Computed values

the study of a defect (r2SCAN, against HSE06's band edges) predicts that H at an interstitial site in Cu3POSe3 (Cm) has an E_f(defect) at E_F = (E_V + E_C)/2 for the most favorable chemical potentials of 1.24 eV.